Simulation summary

Within HSE, cubic Al3Pt (Pm-3m, #221) is found to have a unit-cell volume of 59.67 Å³ and a number of atoms in the cell of 4.

Within HISS, orthorhombic NbPS (Immm, #71) is found to have a unit-cell volume of 191.2 Å³ and a number of formula units Z of 4.

Within r²SCAN+rVV10, orthorhombic Mo2SSe3 (Pmn21, #31) is found to have a unit-cell volume of 240.2 Å³ and a number of formula units Z of 2.

Be3B2N4 (P63/mmc) was studied in r²SCAN, where its unit-cell volume equals 115.2 Å³ and its number of atoms in the cell equals 18.

ZnCdS2 (P-4m2) was studied in PET-OMat-S+D3(BJ) (machine-learned potential), where its unit-cell volume (4 atoms) equals 88.66 Å³.

Within GGA-PBE, VCrTe3 (R-3) is found to have a unit-cell volume (hexagonal axes, 30 atoms) of 753.6 Å³.

Within r²SCAN, orthorhombic SnSiGe2 (Pmn21, #31) is found to have a unit-cell volume of 199.7 Å³ and a number of formula units Z of 2.

tetragonal BaScTe2F (P4/mmm, #123) was studied in PET-MAD-S 1.6 (machine-learned potential), where its unit-cell volume equals 143.0 Å³ and its number of formula units Z equals 1.

hexagonal BaAg5 (P6/mmm, #191) was studied in r²SCAN, where its unit-cell volume (6 atoms) equals 136.3 Å³ and its volume per atom equals 22.71 Å³.

monoclinic InSe (C2/m, #12) was studied in r²SCAN+D3(BJ), where its unit-cell volume equals 704.8 Å³, its number of atoms in the cell equals 24 and its volume per atom equals 29.37 Å³.

Mg7Mo2O10 (C2) was studied in r²SCAN+U, where its unit-cell volume equals 783.6 Å³ and its number of formula units Z equals 4.

Within GGA-PBEsol, orthorhombic ordered Ga0.5Al0.5N (Pmmn, #59) is found to have a unit-cell volume of 70.84 Å³ and a number of atoms in the cell of 8.

monoclinic LaYCo4Cd4As4 (Pm, #6) was studied in GGA-PBEsol, where its unit-cell volume equals 247.9 Å³, its number of formula units Z equals 1 and its volume per atom equals 17.71 Å³.

Within r²SCAN, tetragonal Ti4Nb4Rh (I4/mmm, #139) is found to have a unit-cell volume of 303.3 Å³ and a number of atoms in the cell of 18.

Cd2Gd2NiPtGe4 (C222) was studied in HSE, where its unit-cell volume (20 atoms) equals 381.3 Å³ and its volume per atom equals 19.07 Å³.

monoclinic NbMo2Se6 (Cm, #8) was studied in r²SCAN+D3(BJ), where its unit-cell volume (18 atoms) equals 373.6 Å³.